DFT results

Pd<sub>2</sub>Se<sub>3</sub> (palladium selenide) (Pmmn, orthorhombic) by r²SCAN+rVV10 -> Bader partial charge averaged over Pd sites 0.17 e, Bader partial charge averaged over Se sites -0.11 e
BiAsO<sub>3</sub> (P2<sub>1</sub>/c, monoclinic) by r²SCAN -> Bader partial charge averaged over Bi sites 1.96 e, Bader partial charge averaged over As sites 1.74 e, Bader partial charge averaged over O sites -1.24 e
intermetallic Sr<sub>3</sub>Ca<sub>4</sub>Ag<sub>4</sub> (Immm, orthorhombic) by r²SCAN -> Bader partial charge averaged over Sr sites 1.25 e, Bader partial charge averaged over Ca sites 1.16 e, Bader partial charge averaged over Ag sites -2.10 e
BaGa<sub>2</sub>Se<sub>4</sub> (barium gallium selenide) (Cccm, orthorhombic) by r²SCAN+rVV10 -> Bader partial charge averaged over Ba sites 1.50 e, Bader partial charge averaged over Ga sites 1.08 e, Bader partial charge averaged over Se sites -0.92 e
Sc5As3 (Pnma) by r²SCAN -> Bader partial charge averaged over Sc sites 1.32 e, Bader partial charge averaged over As sites -2.10 e
BaAg2SnSe4 (I222) by r²SCAN+rVV10 -> Bader partial charge averaged over Ag sites 0.28 e, Bader partial charge averaged over Ba sites 1.50 e, Bader partial charge averaged over Sn sites 1.28 e, Bader partial charge averaged over Se sites -0.84 e
intermetallic SrPd<sub>4</sub>Cu<sub>2</sub>Ga (R-3m, rhombohedral) by r²SCAN -> Bader partial charge averaged over Sr sites 1.37 e, Bader partial charge averaged over Pd sites -0.54 e, Bader partial charge averaged over Cu sites 0.06 e, Bader partial charge averaged over Ga sites 0.69 e
C<sub>18</sub>H<sub>14</sub>Cl<sub>2</sub>N<sub>2</sub>Pt (C2/c, monoclinic) by r²SCAN+rVV10 -> Bader partial charge averaged over N sites -1.25 e, Bader partial charge averaged over H sites 0.09 e, Bader partial charge averaged over Pt sites 0.69 e, Bader partial charge averaged over C sites 0.09 e, Bader partial charge averaged over Cl sites -0.53 e
intermetallic LaIrZn<sub>3</sub> (Cmcm, orthorhombic) by r²SCAN -> Bader partial charge averaged over La sites 1.55 e, Bader partial charge averaged over Ir sites -1.45 e, Bader partial charge averaged over Zn sites -0.03 e
K<sub>2</sub>PbZn<sub>2</sub>Se<sub>4</sub> (potassium lead zinc selenide) (C2/m, monoclinic) by r²SCAN+rVV10 -> Bader partial charge averaged over K sites 0.82 e, Bader partial charge averaged over Pb sites 0.94 e, Bader partial charge averaged over Zn sites 0.78 e, Bader partial charge averaged over Se sites -1.03 e
intermetallic HfRhPtIn (I-4m2, tetragonal) by r²SCAN -> Bader partial charge averaged over Hf sites 1.76 e, Bader partial charge averaged over Rh sites -0.87 e, Bader partial charge averaged over Pt sites -1.35 e, Bader partial charge averaged over In sites 0.46 e
intermetallic U<sub>4</sub>CoGa<sub>12</sub> (Im-3m, cubic) by r²SCAN -> Bader partial charge averaged over U sites 1.24 e, Bader partial charge averaged over Co sites -0.45 e, Bader partial charge averaged over Ga sites -0.37 e
La2Ir2Si (C2/c) by r²SCAN -> Bader partial charge averaged over La sites 1.41 e, Bader partial charge averaged over Ir sites -1.52 e, Bader partial charge averaged over Si sites 0.21 e
intermetallic Mg<sub>6</sub>ZnAl<sub>2</sub> (P-62m, hexagonal) by r²SCAN -> Bader partial charge averaged over Mg sites 1.40 e, Bader partial charge averaged over Zn sites -2.98 e, Bader partial charge averaged over Al sites -2.72 e
intermetallic Fe<sub>15</sub>Ni (Pm-3m, cubic) by r²SCAN -> Bader partial charge averaged over Fe sites 0.03 e, Bader partial charge averaged over Ni sites -0.42 e
C<sub>10</sub>H<sub>6</sub>B<sub>2</sub>N<sub>4</sub>F<sub>4</sub> (C2/m, monoclinic) by r²SCAN+rVV10 -> Bader partial charge averaged over B sites 2.44 e, Bader partial charge averaged over N sites -1.05 e, Bader partial charge averaged over F sites -0.86 e
intermetallic Y<sub>3</sub>Pd<sub>2</sub>Ag (Cmmm, orthorhombic) by r²SCAN -> Bader partial charge averaged over Y sites 1.63 e, Bader partial charge averaged over Pd sites -1.75 e, Bader partial charge averaged over Ag sites -1.41 e
intermetallic Pd<sub>2</sub>Ag<sub>2</sub>Ga<sub>7</sub> (C2/m, monoclinic) by r²SCAN -> Bader partial charge averaged over Pd sites -0.66 e, Bader partial charge averaged over Ag sites -0.17 e, Bader partial charge averaged over Ga sites 0.24 e
Ba<sub>2</sub>MgMo<sub>4</sub>(P<sub>2</sub>O<sub>7</sub>)<sub>4</sub> (P1, triclinic) by r²SCAN+U -> Bader partial charge averaged over Ba sites 1.72 e, Bader partial charge averaged over Mg sites 1.77 e, Bader partial charge averaged over Mo sites 1.84 e, Bader partial charge averaged over P sites 3.86 e, Bader partial charge averaged over O sites -1.55 e
ZnBeS<sub>2</sub> (zinc beryllium sulfide) (Pmn2<sub>1</sub>, orthorhombic) by r²SCAN -> Bader partial charge averaged over Zn sites 0.96 e, Bader partial charge averaged over Be sites 1.68 e, Bader partial charge averaged over S sites -1.32 e
Cu3(P2O7)2 (P-1) by r²SCAN -> Bader partial charge averaged over Cu sites 1.42 e, Bader partial charge averaged over P sites 3.88 e, Bader partial charge averaged over O sites -1.41 e
C<sub>14</sub>H<sub>20</sub>N<sub>4</sub>S (P2<sub>1</sub>, monoclinic) by r²SCAN+rVV10 -> Bader partial charge averaged over C sites 0.22 e, Bader partial charge averaged over H sites 0.06 e, Bader partial charge averaged over N sites -1.03 e, Bader partial charge averaged over S sites -0.17 e
EuAl<sub>2</sub>O(BO<sub>3</sub>)<sub>2</sub> (R32, rhombohedral) by r²SCAN -> Bader partial charge averaged over Eu sites 1.66 e, Bader partial charge averaged over Al sites 2.58 e, Bader partial charge averaged over B sites 2.43 e, Bader partial charge averaged over O sites -1.67 e
SrLaB<sub>12</sub> (strontium lanthanum boride) (Fm-3m, cubic) by r²SCAN -> Bader partial charge averaged over Sr sites 1.50 e, Bader partial charge averaged over La sites 1.81 e, Bader partial charge averaged over B sites -0.28 e